Simulation summary

When hexagonal Ba2Pd6As3 (P-62m) is calculated with r2SCAN, the reflectivity for light of wavelength 450 nm is 50 %, the reflectivity for light of wavelength 550 nm is 46 %, the reflectivity for light of wavelength 633 nm is 50 % and the reflectivity for light of wavelength 650 nm is 50 %.